[r2SCAN with HSE06 band edges] ZrH on Si(001) (remark: this method failed its lab check): barrier height ΦBn = 0.28 eV, barrier height ΦBp = 0.84 eV
[r2SCAN with HSE06 band edges] Sc₃Si₅–GaAs(001) interface (remark: this method failed a lab check: a barrier's change between two contacts on one III–V crystal; this method failed a lab check: a barrier's change between two nitrides or other such compounds on Si or Ge): barrier height ΦBn = 0.35 eV, barrier height ΦBp = 0.87 eV
[r2SCAN+rVV10 with HSE06 band edges] Ag(001) on V₂O₅(001): barrier height ΦBn = 0.53 eV
[r2SCAN+rVV10 with HSE06 band edges] Pd(001) on Ti-terminated PbTiO₃(100): barrier height ΦBn = 1.41 eV